DFT results

| formula | symmetry | functional | result |
|---|---|---|---|
| YPt2In | #194 | r2SCAN | total magnetic moment 0.00 μB/formula unit |
| Ag40GeSi7O32 | #8 | HSEsol | net magnetic moment 0.00 μB/formula unit |